DFT results

When SrNi2As2 [I4/mmm] is calculated with BEEF-vdW, the net moment per formula unit is 0.00 μB.

When YFeRuP2 [I-4m2] is calculated with r2SCAN, the net moment per formula unit is 0.00 μB.

When ScRh3O6 [C2/m] is calculated with r2SCAN, the net moment per formula unit is 0.00 μB.

We ran PBE on NiIrCo [P3m1] (remark: doubtful) and found that its net moment per formula unit is 0.00 μB.

We ran PBE on YCo3Pd2 [P6322] (remark: another spin order may be lower) and found that its net moment per formula unit is 4.78 μB.

When SrSi4O9 [P321] is calculated with HSE06, the net moment per formula unit is 0.00 μB.

When MgPd3In [I4mm] is calculated with PBEsol, the net moment per formula unit is 0.00 μB.

We ran r2SCAN+rVV10 on KGaTe2 [I4/mcm] and found that its net moment per formula unit is 0.00 μB.

When Mo2Co [Fm-3m] is calculated with PBE (remark: not the ground state; doubtful), the net moment per formula unit is 0.35 μB.

We ran r2SCAN+U on MnAlNbO5 [P-1] and found that its net moment per formula unit is 0.00 μB.

When Al2VO5 [Cmcm] is calculated with r2SCAN+rVV10 (remark: the magnetic order is undecided), the net moment per formula unit is 1.00 μB.

We ran r2SCAN+U on RbNaCoO3 [C2/c] and found that its net moment per formula unit is 0.00 μB.

When Pd5GeTe2 [I4/mmm] is calculated with r2SCAN, the net moment per formula unit is 0.00 μB.

When CsPa3O2N4 [P-3m1] is calculated with r2SCAN, the net moment per formula unit is 0.00 μB.

When NbVW2 [Immm] is calculated with r2SCAN, the net moment per formula unit is 0.00 μB.

When InMoS2 [P-6m2] is calculated with LDA, the net moment per formula unit is 0.00 μB.

When La6MnGe2S14 [P3] is calculated with r2SCAN, the net moment per formula unit is 0.00 μB.

We ran LDA on Ti3Co5 [Cmmm] and found that its net moment per formula unit is 0.00 μB.

We ran PBEsol on MgPd2Pb [Fm-3m] and found that its net moment per formula unit is 0.00 μB.

When HfVPt2S8 [P2/m] is calculated with r2SCAN+D3(BJ) (remark: another spin order may be lower), the net moment per formula unit is 1.06 μB.

When Ti2RhIr [P4/mmm] is calculated with r2SCAN, the net moment per formula unit is 0.00 μB.

When La4Te7 [P-4b2] is calculated with r2SCAN+rVV10, the net moment per formula unit is 0.00 μB.

When SrFe2Ni3 [P6/mmm] is calculated with r2SCAN, the net moment per formula unit is 7.48 μB.

We ran r2SCANh on BC2N [R3m] and found that its net moment per formula unit is 0.00 μB.